{"formula": "orthorhombic BaCu2O4", "sg": "No. 62", "case": "temperature: 300", "xc": "r2SCAN+U", "phonon thermal conductivity κ_ph in the direction where it is highest, from the Boltzmann equation with r2SCAN+U at 300 K [W m⁻¹ K⁻¹]": 20.78, "average lattice thermal conductivity of the isotopically pure crystal at 300 K (BTE, r2SCAN+U) [W m⁻¹ K⁻¹]": 8.76, "four-phonon contribution to the total scattering rate of heat-carrying phonons at 300 K (BTE, r2SCAN+U) [%]": 10.9, "MFP above which phonons contribute half of κ_L at 300 K from the Boltzmann transport equation with r²SCAN+U [nm]": 11.4, "lattice thermal conductivity along the a axis at 300 K from the Boltzmann transport equation with r2SCAN+U [W m⁻¹ K⁻¹]": 2.81, "r2SCAN+U phonon thermal conductivity in the b direction at 300 K from the Boltzmann transport equation [W m⁻¹ K⁻¹]": 1.94}
{"formula": "interface of AlN with In0.0625Ga0.9375N on In0.1875Al0.8125N(0001)", "xc": "HSE06 with spin–orbit coupling", "conduction band offset (In0.0625Ga0.9375N relative to AlN) [eV]": -1.549, "calculated energy gap of AlN [eV]": 5.067, "calculated energy gap of In0.0625Ga0.9375N [eV]": 2.972}